Calculated properties

We ran r2SCAN meta-GGA on orthorhombic LaCo₂GaC in Cmcm and found that its energy above the convex hull is 136 meV per atom, its cohesive energy of the solid is 5.00 eV/atom, its N(E_F) is 0.61 per eV per atom, its bare Sommerfeld coefficient is 7.25 mJ/(mol K²) and its theoretical density is 7.41 g/cm^3.